{"formula": "orthorhombic LaGaO₃", "xc": "GW (G₀W₀@r2SCAN)", "theoretical bandgap [eV]": 5.86, "measured": "band gap 4.4 eV (orthorhombic perovskite)"}
{"formula": "F9 Ga1 Sc2", "sg": "P3̄m1", "xc": "DFT (r2SCAN)", "theoretical bandgap [eV]": 7.23}
{"formula": "O3 Sc2", "sg": "Pbca", "case": "(100) biaxial strain, ε = +3.6%", "xc": "BEEF-vdW", "theoretical bandgap [eV]": 3.86, "measured": "unstrained O3 Sc2 (Ia-3): band gap 6.0 eV (approximate)"}
{"formula": "Ca5 Pt4", "sg": "C2/m", "xc": "DFT (r2SCAN)", "theoretical bandgap [eV]": 0.00}